DFT results

crystal  space group  functional  remark  result
MgNb4O10  P1  r²SCAN + spin-orbit coupling  The undoped crystal's own electrons and holes change the coefficient by 10 μV/K or more up to 10¹⁹ per cm³ at 600 K and up to 10²⁰ at 900 K, and the second set's often at heavier doping and lower temperature too. Those values, of which some even have their sign reversed, hang on the gap, and on giving electrons and holes the same relaxation time. r2SCAN usually makes a gap too narrow. HSE06 gives these bands a gap of 1.26 eV  σ/τ (undoped, best-conducting axis, 300 K) 0.00020 ×10¹⁸ per Ω m s; σ/τ (undoped, best-conducting axis, 600 K) 0.10 ×10¹⁸ per Ω m s; σ/τ (undoped, best-conducting axis, 900 K) 0.92 ×10¹⁸ per Ω m s; undoped electrical conductivity over relaxation time along the second principal axis at 300 K 0.00016 ×10¹⁸ per Ω m s; undoped electrical conductivity over relaxation time along the second principal axis at 600 K 0.094 ×10¹⁸ per Ω m s; undoped electrical conductivity over relaxation time along the second principal axis at 900 K 0.90 ×10¹⁸ per Ω m s
Cs2Te3  #36  r²SCAN + spin-orbit coupling  The undoped crystal's own electrons and holes change the coefficient by 10 μV/K or more up to 10¹⁸ per cm³ at 600 K and up to 10¹⁹ at 900 K, and the second set's often at heavier doping and lower temperature too. Those values, of which some even have their sign reversed, hang on the gap, and on giving electrons and holes the same relaxation time. r2SCAN usually makes a gap too narrow. HSE06 gives these bands a gap of 1.08 eV  undoped conductivity σ divided by scattering time τ at 600 K 0.011 ×10¹⁸ per Ω m s; undoped conductivity σ divided by scattering time τ at 900 K 0.20 ×10¹⁸ per Ω m s